Simulation summary

When triclinic Fe$_2$(C$_2$O$_4$)(HPO$_4$)$_2$·2H$_2$O (P$\bar{1}$, No. 2) is calculated with r²SCAN+U+rVV10, the exfoliation energy (E$_{exf}$) is 32.2 meV/Å^2, the energy of exfoliation is 58 meV per atom, the exfoliation energy without layer relaxation is 46.0 meV/Å^2 and the single-layer ionisation potential is 7.29 eV.
We ran r²SCAN+rVV10 on rhombohedral distrontium nitride (R$\bar{3}$m, No. 166) and found that its exfoliation energy (E$_{exf}$) is 62.5 meV/Å^2, its energy of exfoliation is 263 meV per atom, its monolayer density of states at the Fermi level is 0.53 per eV per atom, its work function of the layer is 3.57 eV and its monolayer thickness excluding van der Waals radii is 2.73 Å.
We ran r²SCAN+rVV10 on monoclinic CdPb$_2$O$_2$IBr (Cm, No. 8) and found that its exfoliation energy (E$_{exf}$) is 21.4 meV/Å^2, its energy of exfoliation is 75 meV per atom and its electrostatic potential step across the monolayer is 0.07 eV.
When monoclinic AuGe$_2$Se$_2$ (C2/m, No. 12) is calculated with r²SCAN+rVV10, the exfoliation energy (E$_{exf}$) is 19.1 meV/Å^2, the energy of exfoliation is 42 meV per atom, the monolayer density of states at the Fermi level is 0.26 per eV per atom, the work function of the layer is 5.50 eV and the monolayer thickness excluding van der Waals radii is 8.31 Å.
We ran r²SCAN+U+rVV10 on Mo3SeBr7 (P3m1) and found that its exfoliation energy (E$_{exf}$) is 14.0 meV/Å^2, its energy of exfoliation is 64 meV per atom, its electrostatic potential step across the monolayer is 0.21 eV, its net magnetic moment of the monolayer is 9 μB per formula unit and its monolayer thickness excluding van der Waals radii is 3.05 Å.
We ran r²SCAN+rVV10 on tetragonal Pr$_7$O$_8$Te$_2$ (I4mm, No. 107) and found that its exfoliation energy (E$_{exf}$) is 47.6 meV/Å^2 and its exfoliation energy without dispersion correction is 38.3 meV/Å^2.
We ran r²SCAN+U+rVV10 on triclinic vanadium tribromide (P$\bar{1}$, No. 2) and found that its exfoliation energy (E$_{exf}$) is 13.1 meV/Å^2, its energy of exfoliation is 58 meV per atom, its single-layer ionisation potential is 6.74 eV, its E$_{vac}$ − E$_{CBM}$ (monolayer) is 5.56 eV and its net magnetic moment of the monolayer is 2 μB per formula unit.
When AsS2 (C2) is calculated with r²SCAN+rVV10, the exfoliation energy (E$_{exf}$) is 17.0 meV/Å^2, the energy of exfoliation is 84 meV per atom, the single-layer ionisation potential is 5.90 eV and the E$_{vac}$ − E$_{CBM}$ (monolayer) is 3.41 eV.
When rhombohedral Cr$_2$NaTe$_4$ (R$\bar{3}$m, No. 166) is calculated with r²SCAN+rVV10, the exfoliation energy (E$_{exf}$) is 28.2 meV/Å^2 and the exfoliation energy without dispersion correction is 11.6 meV/Å^2.
We ran optB88-vdW on monoclinic Li$_2$H$_4$TeO$_6$ (C2/m, No. 12) and found that its exfoliation energy (E$_{exf}$) is 61.5 meV/Å^2.
We ran r²SCAN+rVV10 on tetragonal niobium(IV) fluoride (I4/mmm, No. 139) and found that its exfoliation energy (E$_{exf}$) is 27.9 meV/Å^2 and its exfoliation energy without dispersion correction is 14.25 meV/Å^2.
We ran r²SCAN+rVV10 on monoclinic TiGeTe$_4$ (P2/m, No. 10) and found that its exfoliation energy (E$_{exf}$) is 21.05 meV/Å^2.